r2SCAN meta-GGA run on amorphous Mo60B40 (remark: a learned potential made the glass; this method failed its lab check) finished: total thermal conductivity κ_tot at 100 K = 2.18 W m-1 K-1, total thermal conductivity κ_tot at 150 K = 3.11 W m-1 K-1, total thermal conductivity κ_tot at 200 K = 3.97 W m-1 K-1, total thermal conductivity κ_tot at 250 K = 4.81 W m-1 K-1, total thermal conductivity κ_tot at 400 K = 7.30 W m-1 K-1, total thermal conductivity κ_tot at 500 K = 9.00 W m-1 K-1